Simulation summary

crystal; space group; system; theory; remark; result
MoIrZn; P4mm; -; r2SCAN meta-GGA; -; "C11 466 GPa; C12 84.2 GPa; C13 152 GPa; C33 258 GPa; C44 146 GPa; C66 98.0 GPa"
VPd7; I4/mmm; +1% uniaxial strain along [110]; HSE06 hybrid DFT; -; wavenumber of the lowest-lying optical phonon at the Brillouin zone centre (negative if imaginary) 68.24 cm-1
Li2MnSnSe4; Pc; -; r2SCAN meta-GGA; without LO-TO splitting; highest-frequency Γ mode without LO–TO splitting 344 cm-1
K3BeF5; I4/mcm; -; HSE06 hybrid DFT; -; "high-frequency dielectric constant 1.91; n 1.38; birefringence 0.001; electronic zero-frequency reflectivity R(0) 0.026; optical polarizability 7.48 Å³ per formula unit"
KMnP; P4/nmm; -; r2SCAN meta-GGA; -; VB1–VB2 splitting in the spin channel of the VBM 0.00 eV
V2NbGa2; P4/mbm; -0.8% uniaxial strain along [110]; SevenNet-0 (machine-learned potential); doubtful: it relaxed to a cell whose proportions differ from the given one's by over 8%; "energy difference ΔE with respect to the unstrained lattice 0.259 meV atom⁻¹; axial stress under uniaxial loading (tensile positive) -0.700 GPa"
GaAl2Sb3; Cc; B at the Ga position, 1 in 6; r2SCAN meta-GGA; -; "lattice parameter a 7.491 angstrom; unit-cell edge length b 12.98 angstrom; cell parameter along the c axis 7.478 angstrom; average of the 4 shortest interatomic distances from the doping site 2.364 angstrom; ΔV_atom/V_atom -2.351 %"
Ba3Sr3As4P2; P-62m; at 300 K; r²SCAN+rVV10; -; "cubic anharmonicity of the forces at classical thermal amplitudes as a percentage of the harmonic term 21; four-phonon scattering as a percentage of all scattering of heat-carrying phonons 6; percentage of lattice thermal conductivity from wave-like tunnelling 5"
Ba2MgAs2; Cmc21; As vacancy defect, site 4a at 0 0.44 0.8; r²SCAN+rVV10 with HSE06 band edges; -; "charge-state transition level (+2/+1) referenced to the VBM 0.70 eV; charge-state transition level (+2/+1) under the CBM 0.76 eV; charge-state transition level (+1/0) referenced to the VBM 1.44 eV; charge-state transition level (+1/0) under the CBM 0.02 eV"
amorphous Hf74La26 oxynitride with 41% N; -; -; r²SCAN+rVV10; a learned potential made the glass; "300 K min. thermal conductivity (Cahill-Pohl) 0.81 W m-1 K-1; high-temperature minimum thermal conductivity (Cahill model) 0.88 W m-1 K-1; longitudinal acoustic velocity 4.55 km/s; shear wave speed 2.38 km/s"
CaMg2Zn2Sn2; R-3m; -; r2SCAN meta-GGA; -; worst-axis resistivity scaling figure of merit ρ0 × λ 52.7 ×10⁻¹⁶ Ω m²
Sr3InCrO6; R-3c; -; r²SCAN+U; -; "Bader volume averaged over Sr sites 16.1 Å3; Bader volume averaged over In sites 13.2 Å3; Bader volume averaged over Cr sites 7.6 Å3; Bader volume averaged over O sites 13.8 Å3"